DFT results

We ran r²SCAN+D3(BJ) on C6H22N2O6P2 (P21/c, no. 14) and found that its formation energy from the elements is -0.69 eV atom⁻¹.
We ran LDA on the Li2SiZn(0001) surface (P63/mmc, no. 194) (12.2 Å film) and found that its density of states N(E) averaged over approximately EF ± 0.2 eV is 0.089 states/eV per atom.
We ran PBEsol on K2Cd17 (R-3m) (wavelength: 633, thickness: 10) and found that its minimum plasma frequency over polarization directions is 4.37 eV, its intermediate-to-maximum principal plasma frequency ratio is 0.92, its reflectance at 633 nm is 81 %, its plasmonic FOM (−Re ε/Im ε) at 633 nm is 1.57, its CIELAB lightness is 92 and its red–green coordinate a* is 0.00.
When Au12In3Mg (P4/mmm, no. 123) is calculated with r2SCAN, the unscreened intraband plasma energy is 7.55 eV, the minimum unscreened ħω_p over polarizations is 7.26 eV, the plasmonic FOM (−Re ε/Im ε) at 633 nm is 1.3, the fraction of incident sunlight absorbed by an opaque specimen is 22 %, the light transmittance τv of a 10 nm layer is 36 % and the hyperbolic bandwidth is 0.00 eV.
When Bi4Hf (P4/mcc, no. 124) is calculated with r²SCAN+rVV10, the g(EF) is 0.70 per eV per atom.
When ScCo in contact with Si(001) is calculated with r2SCAN, the interfacial energy is -0.52 J/m2.
In the lab, GeP (tetragonal high-pressure phase (distorted NaCl), quenched, I4mm) shows a density of 4.9 g/cm³ (X-ray density). When monoclinic germanium monophosphide (C2/m, no. 12) is calculated with r2SCAN, the crystallographic density Dx is 3.78 g/cm³, the energy above the lowest-energy combination of other phases is -13 meV per atom and the cohesive energy per atom is 3.66 eV atom⁻¹.
We ran r2SCAN on LaRu2SnP (P4/nmm) and found that its R(450 nm) is 46 %, its R(550 nm) is 51 %, its R(633 nm) is 56 % and its R(650 nm) is 56 %.
We ran r²SCAN+rVV10 with HSE06 band edges on BeTe(110) on CuAlSe2(110) (remark: this method missed its lab check) and found that its conduction band lineup (BeTe measured from CuAlSe2) is 0.64 eV.
We ran r²SCAN+rVV10 on CuGa2AsTe2 (I-4m2) and found that its Vzz(Cu) is -1.37 ×10²¹ V/m², its EFG asymmetry parameter η at the Cu site is 0.00, its magnitude of CQ(Cu) is 7.30 MHz, its max. NQR freq. (Cu) is 3.65 MHz, its Vzz(Ga) is -2.04 ×10²¹ V/m² and its EFG asymmetry parameter η at the Ga site is 0.52.
When LaPd2Sc (P4/mmm, no. 123) is calculated with r2SCAN, the shear modulus is 22.2 GPa, the elastic modulus (E) is 61.7 GPa, the Poisson's ratio is 0.39, the crystallographic density Dx is 7.86 g/cm³, the incompressibility K is 90.0 GPa and the universal anisotropy is 0.50.
When AlBCuLiS4 (Pc, no. 7) is calculated with r²SCAN, averaged at 300 K, over all directions, the direction-averaged hole mass is 2.50 m₀.
When Mg5Pd4Zn4 (I4/m) is calculated with r2SCAN, the hyperbolic bandwidth is 0.00 eV and the average interband ε₂ between 800 and 2500 nm is 46.
We ran r2SCAN on CrB-type vanadium monoboride and found that its Vzz(V) is -1.21 ×10²¹ V/m², its EFG asymmetry parameter η at the V site is 0.93, its magnitude of CQ(V) is 1.53 MHz, its max. NQR freq. (V) is 0.297 MHz, its Vzz(B) is 0.11 ×10²¹ V/m² and its EFG asymmetry parameter η at the B site is 0.04.
We ran r2SCAN on PtSe2Zr6 (P-62m, no. 189) and found that its K0 is 131 GPa.
When Cu4Hf2Si4Ti (Immm, no. 71) is calculated with r2SCAN, the K0 is 161 GPa.
We ran r2SCAN on Fe3Ir (P63/mmc, no. 194) and found that its Vzz(Fe) is -1.78 ×10²¹ V/m² and its EFG asymmetry parameter η at the Fe site is 0.89.
We ran r²SCAN+U on brackebuschite (HMnO9Pb2V2) and found that its K0 is 70 GPa.
We ran r2SCAN on CsNdP4O12 (P21) (remark: signs depend on the cell's orientation) and found that its piezoelectric strain tensor component d34 is -0.6 pC/N and its piezoelectric strain tensor component d36 is -3.1 pC/N.
We ran HSE06 on half-Heusler CoNbSb (on the lattice of CoZnSb) and found that its calculated Eg is 0.00 eV.
We ran r²SCAN+U on CoO14S2Te2Y2 (P-1, no. 2) and found that its formation energy from the elements is -2.14 eV atom⁻¹.
We ran r²SCAN+SOC on Co3Ga4Mn (P4/mmm, no. 123) and found that its net spin magnetization is 0.26 T.
We ran r²SCAN+D3(BJ)-ATM on C24H20Si (P-421c, no. 114) and found that its CBM effective mass is 1.83 m₀.
We ran MS1 on NbPd12Sc2Ta (I4/mmm, no. 139) (remark: doubtful: it includes the strain energy of another functional's geometry) and found that its formation energy from the elements is -0.73 eV atom⁻¹.
When LaPdZn11 (C2/m, no. 12) is calculated with r2SCAN, the unscreened intraband plasma energy is 4.92 eV, the minimum unscreened ħω_p over polarizations is 4.21 eV, the lowest-energy plasmon is 12.31 eV, the plasmonic FOM (−Re ε/Im ε) at 633 nm is 0.38, the fraction of incident sunlight absorbed by an opaque specimen is 29 % and the light transmittance τv of a 10 nm layer is 17 %.
When Ba2AgAuAs2 (P-6m2) is calculated with r²SCAN+rVV10, the R(450 nm) is 41 %, the R(550 nm) is 47 %, the R(633 nm) is 42 % and the R(650 nm) is 41 %.
When Cs3S6ThY2 (C2/m, no. 12) is calculated with r²SCAN+rVV10, the S 3p orbital occupancy per atom is 4.9 and the occupied S 3p band centre relative to EF is -4.32 eV.
When Ge2PdRhSr (P4/nmm, no. 129) is calculated with r2SCAN, the g(EF) is 0.35 per eV per atom.
When IrLa2MgO6 (R-3, no. 148) is calculated with r2SCAN, the volume magnetization μ0M is 0.095 T and the spin polarisation at the Fermi level is -100 %.
We ran r2SCAN on NiPdPt2 (P4/mmm, no. 123) and found that its Ni-site μ_spin magnitude (incl. SOC) is 1.07 μB, its Pd-site μ_spin magnitude (incl. SOC) is 0.25 μB, its Pt-site μ_spin magnitude (incl. SOC) is 0.36 μB and its total spin magnetic moment with spin-orbit coupling is 1.93 μB per formula unit.
We ran r2SCAN on AgAl3Ga4La2 (P-4m2, no. 115) and found that its formation energy from the elements is -0.53 eV atom⁻¹.
We ran HSE06 on Au2O2Sr (I41/amd, no. 141) and found that its calculated Eg is 2.22 eV.